DFT results

crystal & symmetry & functional & remark & result \\
\hline
NaBeAs & P63/mmc & r²SCAN & - & unit cell volume 111.4 Å³; number of atoms in the cell 6; volume per atom 18.56 Å³ \\
Hf$_3$STe$_5$ & R3, No. 146 & r2SCAN+D3(BJ) & - & cell volume (hexagonal axes, Z = 3) 805.1 Å³ \\
Mg2V4CN & P-3m1 & HSE12s & - & cell volume V (Z = 1) 100.5 Å³ \\
RbCdAs & P6$_3$/mmc, No. 194 & HSEsol & - & conventional cell volume 187.9 Å³; number of formula units Z 2 \\
CdCuPb2O4 & I4mm & rVV10 & - & unit-cell volume (Z = 6) 835.0 Å³ \\
HfNbTe4 & P-3m1 & rVV10 & - & conventional cell volume 353.8 Å³; number of formula units Z 2; volume per atom 29.48 Å³ \\
β-iron tetraphosphide & C2/c, No. 15 & GGA-PBE & - & cell volume V 586.0 Å³; number of formula units Z 8 \\
Co$_5$Si$_3$ & Cmmm, No. 65 & r²SCAN & doubtful & conventional cell volume (Z = 2) 164.9 Å³; volume per atom 10.30 Å³ \\